Formula; Symmetry; Method; Result
La4AuI5; C2/m, no. 12; r2SCAN+rVV10; "volume of the unit cell 765.6 Å³; number of formula units Z 2"
InBi; C2/m; SevenNet-l3i5 (machine-learned potential); cell volume (Z = 2) 125.5 Å³
PdAu2Sn; Fm-3m, no. 225; PET-OMat-S (machine-learned potential); unit cell volume (16 atoms) 298.8 Å³
CdAg; Pm-3m, no. 221; r2SCAN; "unit-cell volume (Z = 1) 37.48 Å³; volume per atom 18.74 Å³"
BaInSn2; P4/mmm, no. 123; r2SCAN; "volume of the unit cell 123.2 Å³; number of atoms in the cell 4"
CaPbGeO5; C2/c; r2SCAN; unit cell volume (32 atoms) 436.5 Å³
CuAlS2; P-4m2; LDA; "unit-cell volume 70.46 Å³; number of atoms in the cell 4"
ZnTe; R3m; PBEsol; "cell volume V (hexagonal axes) 669.7 Å³; number of atoms in the cell 24"
CuCd2GaS4; I-42m, no. 121; r2SCAN; cell volume V (16 atoms) 348.8 Å³
Cd4S3Se; P3m1, no. 156; Stillinger-Weber (force field); "unit cell volume 204.2 Å³; number of atoms in the cell 8"
Li2TiBr6; P-31m, no. 162; PET-OMAD-S+D3(BJ) (machine-learned potential); "unit cell volume 205.9 Å³; number of formula units Z 1"
YSc2InN4; I4/mmm; PBEsol; "unit cell volume (Z = 2) 198.1 Å³; volume per atom 12.38 Å³"